Computed values

Crystal & Symmetry & Method & Electronic permittivity & Refractive index & Birefringence & Reflectance below the gap & Electronic polarisability [Å³ per formula unit] \\
\hline
Nb$_2$NiO$_6$ & P321 & HSE & 5.40 & 2.32 & 0.155 & 0.159 & 14.1 \\